DFT (r2SCAN) run on Sr2Ag4InGe3 in P-4m2 finished: interband imaginary permittivity ε″ at 3 eV = 9.1, interband imaginary permittivity ε″ at 5 eV = 5.3
DFT (r2SCAN) run on Sr2Ir2ZnGa in Ibam finished: interband imaginary permittivity ε″ at 3 eV = 13, interband imaginary permittivity ε″ at 5 eV = 3.8